Formula  Symmetry  System  Functional  Valence band maximum below the vacuum level [eV]
anti-Ruddlesden-Popper Ca<sub>4</sub>Sb<sub>2</sub>O  -  (110)-oriented surface, top layer a half-occupied layer of Ca, then Ca<sub>2</sub>Sb<sub>2</sub>O, from the bulk band edges  DFT-HSE06  2.74
Ag2ZnSiTe4  I-4  (112) surface, ending in Te over 2 Te, from the bulk band edges  r2SCAN+rVV10  5.42
rhombohedral FeIn(BO<sub>3</sub>)<sub>2</sub>  R-3, rhombohedral  (10-14)-oriented surface, top layer O, then O and FeInB<sub>2</sub>O<sub>2</sub>, from the bulk band edges  DFT-HSE06  8.41
monoclinic RbSbO<sub>2</sub>  C2/c, monoclinic  (11-1)-oriented surface, top layer O, then Sb, from the bulk band edges  DFT-HSE06  5.52